Calculated properties

Task: estimate the r2SCAN with spin–orbit coupling result for ordered Sb2Se1.5S1.5 (No. 11) (remark: The undoped crystal's own electrons and holes change the coefficient by 10 μV/K or more up to 10¹⁸ per cm³ at 900 K, and the second set's often at heavier doping and lower temperature too. Those values hang on the gap, and on giving electrons and holes the same relaxation time. r2SCAN usually makes a gap too narrow. HSE06 gives these bands a gap of 1.47 eV).
Answer: relaxation-time-normalized electrical conductivity of the undoped crystal at 600 K 0.00014 ×10¹⁸ per Ω m s and relaxation-time-normalized electrical conductivity of the undoped crystal at 900 K 0.0097 ×10¹⁸ per Ω m s

Q: What does r²SCAN give for ScZr2TiCo2 (No. 72)?
A: The scandium electric field gradient (Vzz) is -1.68 ×10²¹ V/m², the Sc quadrupolar asymmetry parameter ηQ is 0.97, the magnitude of e²qQ/h at the Sc site is 8.93 MHz, the frequency of the uppermost Sc NQR line is 1.72 MHz, the zirconium electric field gradient (Vzz) is 7.04 ×10²¹ V/m² and the Zr quadrupolar asymmetry parameter ηQ is 0.07.

Task: estimate the PBEsol+DMFT at 600 K with a fixed double counting result for MnAl6 (Cmcm).
Answer: magnetic-ion share of the DMFT DOS at the gap edge where that share is smaller (0 if gapless or if a wide band sets the gap) 0.00 %

Task: estimate the r²SCAN result for LaNiAlN (No. 129).
Answer: interband imaginary permittivity ε″ at 3 eV 8.4 and interband imaginary permittivity ε″ at 5 eV 6.5

Task: estimate the r2SCAN+rVV10 with HSE06 band edges result for a vacancy on the magnesium sublattice in Ca2MgAs2 (No. 36) (remark: further charges may be stable).
Answer: number of unpaired electrons (q = -1) 1 and number of unpaired electrons (q = -2) 0.00

Q: What does r2SCAN with spin–orbit coupling give for conduction-band electrons in CaMgZnF6 (No. 163)?
A: The Seebeck coefficient (1e+18 cm⁻³ doping, 300 K) is -419 uV/K, the Seebeck coefficient (1e+19 cm⁻³ doping, 300 K) is -226 uV/K and the Seebeck coefficient (1e+20 cm⁻³ doping, 300 K) is -74 uV/K.

Task: estimate the r²SCAN result for Na4CuAuP2 (No. 12).
Answer: enthalpy of formation -0.5 eV/atom

Q: What does r²SCAN give for ordered Y3CTe0.5Se1.5 (No. 12)?
A: The lightness in the CIE L*a*b* color space is 58, the CIELAB a* (+ red, − green) is 3, the colour coordinate b* is -3 and the CIELAB chroma is 4.

Task: estimate the r2SCAN+rVV10 result for La4P3Se (No. 65).
Answer: closest La–P contact distance 2.97 angstrom and closest La–Se contact distance 3.08 angstrom

Q: What does r²SCAN give for RbPdIO6 (No. 149)?
A: The closest I–O contact distance is 1.90 angstrom, the closest Pd–O contact distance is 2.00 angstrom and the closest Rb–O contact distance is 2.87 angstrom.

Q: What does r²SCAN give for a single phosphorus impurity atom in TiMoC2 (No. 166)?
A: The solution energy of P on the C site is 0.69 eV, the E_sol(P_C) at the solubility limit is 2.04 eV and the relaxation volume of P on the C site is 11.4 Å3.

Q: What does r²SCAN give for La6RhIrPt2 (No. 146)?
A: The reflectivity for light of wavelength 450 nm is 41 %, the reflectivity for light of wavelength 550 nm is 45 %, the reflectivity for light of wavelength 633 nm is 48 % and the reflectivity for light of wavelength 650 nm is 49 %.

Q: What does r2SCAN+rVV10 give for SnS (No. 63)?
A: The exfoliation energy per unit area is 12.7 meV/Å², the exfoliation energy is 67 meV/atom and the interlayer binding energy for an energetically more favourable stacking is 24.0 meV/Å².

Task: estimate the GGA-PBEsol result for a (1 0 0) slab of TiW2Mn (No. 129) (4.3 Å film).
Answer: E_surf 3.0 J/m²

Task: estimate the GGA-PBEsol result for Mg2Zn3Se5 (I-4m2).
Answer: static dielectric constant 9

Q: What does r2SCAN and r2SCAN+rVV10 give for defect chalcopyrite HgIn2Te4?
A: The ion-clamped dielectric constant is 9.71, the ionic contribution to the dielectric constant is 4.16, the index of refraction is 3.12, the birefringence is 0.030, the sub-bandgap reflectance is 0.264 and the electronic contribution to the polarizability is 43.7 Å³ per formula unit.
In experiments on HgIn2Te4 (defect stannite, I-42m), the electronic permittivity is 8.57 (single crystal, in the basal plane, 300 K, infrared reflectivity).

Q: What does r2SCAN, from the optical spectrum give for Zr4Fe2N (No. 227)?
A: The Drude plasma frequency is 1.09 eV.

Task: estimate the r²SCAN result for Sr2AgIn (Fm-3m).
Answer: number of 4d electrons per silver atom in filled states 9.9, EF-referenced center of mass of the occupied Ag 4d partial DOS -4.46 eV, number of 5s electrons per indium atom in filled states 1.6, EF-referenced center of mass of the occupied In 5s partial DOS -5.16 eV, number of 5p electrons per indium atom in filled states 3.2 and EF-referenced center of mass of the occupied In 5p partial DOS -0.91 eV

Q: What does r2SCAN+rVV10 give for InHf4Te8 (No. 166) (remark: metallic, and in good metals electrons carry most of the heat)?
A: The ratio of bulk to shear moduli (K/G) is 1.08, the longitudinal sound velocity is 2.57 km s⁻¹, the vt is 1.65 km s⁻¹, the Debye sound velocity vD is 1.82 km s⁻¹, the Debye temperature is 169 K and the minimum lattice thermal conductivity κ_min is 0.32 W/(m·K).

Q: What does r²SCAN give for V5Ru6Zn (No. 71)?
A: The closest V–Ru contact distance is 2.57 angstrom and the closest Ru–Zn contact distance is 2.60 angstrom.

Task: estimate the PBEsol on HSE06 bands result for electrons in h-BN (P63/mmc) (remark: The power factor isn't converged with the carriers' mesh of wavevectors).
Answer: m*_cond ∥ a at T = 300 K 0.45 m_0 and conductivity effective mass along the c axis at 300 K 2.6 m_0

Task: estimate the r²SCAN result for K2PuHfO6 (No. 225).
Answer: E_above_hull 27 meV/atom, cohesive energy Ec 5.68 eV/atom and mass density 6.93 g/cm3

Task: estimate the r2SCAN+rVV10 result for BaMgSe2 (No. 63) (remark: elastically unstable).
Answer: C11 93.4 GPa, C12 39.5 GPa, C13 21.6 GPa, C22 80.2 GPa, C23 24.4 GPa and C33 62.7 GPa

Task: estimate the r2SCAN+U result for a (1 1 0) slab of α-MnMoO4-type CrVO4 (O-terminated, with O and Cr beneath, from the bulk band edges).
Answer: surface electron affinity 4.2 eV